Calculated properties

At the LAK level, Co3Au3Sn2 (R3m) (remark: doubtful) shows a cell volume V (hexagonal axes) of 457.4 Å³ and a number of formula units Z of 3.